{"formula": "VTaMg2O6", "sg": "R3, no. 146", "xc": "HSE06", "calculated band gap [eV]": 3.14}
{"formula": "CdCaBaAs2", "sg": "Cmc21, no. 36", "xc": "r2SCAN+rVV10", "calculated band gap [eV]": 1.05}
{"formula": "Sc2MnCuC", "sg": "P4/mmm", "xc": "SOGGA", "remark": "not the ground state", "calculated band gap [eV]": 0.00}
{"formula": "ScPtSr2O6", "sg": "C2/m, no. 12", "xc": "HSE06", "calculated band gap [eV]": 0.00}
{"formula": "Mo2S2SeTe", "sg": "Cm", "xc": "HSE06+D3", "calculated band gap [eV]": 1.36}
{"formula": "HfZr3Al4", "sg": "Cm", "xc": "r²SCAN", "calculated band gap [eV]": 0.00}
{"formula": "Ca2MgAsP", "sg": "Cmc21", "xc": "GW (G0W0@r2SCAN)", "calculated band gap [eV]": 2.60}
{"formula": "Cr2Hf3C4N", "sg": "R3m, no. 160", "xc": "PBEsol", "remark": "doubtful", "calculated band gap [eV]": 0.00}
{"formula": "Li2CrTi2S6", "sg": "C2/m", "xc": "HSE06", "calculated band gap [eV]": 1.09}
{"formula": "Ti2PdNi3Al2", "sg": "P-4m2", "xc": "HSE06", "calculated band gap [eV]": 0.00}
{"formula": "tetragonal LaOF", "sg": "P4/nmm, no. 129", "xc": "SCAN+rVV10", "calculated band gap [eV]": 5.07}
{"formula": "AlGa2PTe3", "sg": "Cm, no. 8", "xc": "HSE06", "calculated band gap [eV]": 0.82}
{"formula": "K3EuB2O6", "sg": "Pnnm, no. 58", "xc": "HSE06", "calculated band gap [eV]": 2.84}
{"formula": "Ga2O3", "sg": "Pnma, no. 62", "xc": "HSE06+D3(BJ)", "calculated band gap [eV]": 3.29, "measured": "Ga2O3 (monoclinic, C2/m): band gap 4.9 eV"}
{"formula": "cubic Laves phase Co2Ti", "xc": "SG4", "calculated band gap [eV]": 0.00}
{"formula": "Cd3HgSe4", "sg": "P-43m, no. 215", "xc": "DD-r2SCANH+SOC", "calculated band gap [eV]": 1.10}
{"formula": "Nb2Tl5S4Cl9", "sg": "Immm, no. 71", "xc": "HSE06", "calculated band gap [eV]": 2.42}
{"formula": "Cd2KRbAs2", "sg": "P-3m1, no. 164", "case": "(11-20) surface plane, 6.8 Å film", "xc": "HISS", "calculated band gap [eV]": 1.17}
{"formula": "NaC3O3N3H3Cl", "sg": "P63/mmc, no. 194", "xc": "HSE06", "calculated band gap [eV]": 5.72}
{"formula": "SnIn2S2Te2", "sg": "R3m", "xc": "optB88-vdW", "calculated band gap [eV]": 0.00}
{"formula": "Ga4AuAg3Ba2", "sg": "P-4m2, no. 115", "xc": "r²SCAN", "calculated band gap [eV]": 0.00}
{"formula": "Hg6PbZnSe8", "sg": "Pm, no. 6", "xc": "M05", "calculated band gap [eV]": 1.41}
{"formula": "Mg3Rh2Au", "sg": "Cmmm", "case": "on the lattice of Mg3Rh2Ni", "xc": "PBEsol", "calculated band gap [eV]": 0.00}
{"formula": "ZrYB4", "sg": "P6/mmm, no. 191", "xc": "HSE12", "calculated band gap [eV]": 0.00}
{"formula": "InSc2Ag", "sg": "P4/mmm, no. 123", "case": "on the lattice of MgSc2In", "xc": "BEEF-vdW", "calculated band gap [eV]": 0.00}
{"formula": "GaInAsSb", "sg": "P4/mmm, no. 123", "xc": "HSE06", "calculated band gap [eV]": 0.00}
{"formula": "NiPdCo2", "sg": "P-6m2, no. 187", "case": "(11-20) surface plane, 3.8 Å film", "xc": "HISS", "calculated band gap [eV]": 0.00}
{"formula": "ZrCuKTe2Se", "sg": "Cmcm, no. 63", "xc": "HSE06", "calculated band gap [eV]": 0.34}
{"formula": "Bi2CsF7", "case": "film with its surfaces parallel to the (100) planes, about 7 Å thick (on the ordered crystal's own axes), with Br for the outermost F", "xc": "PBEsol", "calculated band gap [eV]": 3.33}
{"formula": "Sn3CdCs2Se8", "sg": "P212121, no. 19", "case": "on the r2SCAN+rVV10 structure", "xc": "HSE06", "calculated band gap [eV]": 2.02, "measured": "band gap 2.16 eV (orthorhombic)"}
{"formula": "In5Ag6Mg", "sg": "C2/m, no. 12", "xc": "r²SCAN", "calculated band gap [eV]": 0.00}
{"formula": "RhGa3P2", "sg": "I-4m2", "xc": "r2SCAN+rVV10", "calculated band gap [eV]": 0.00}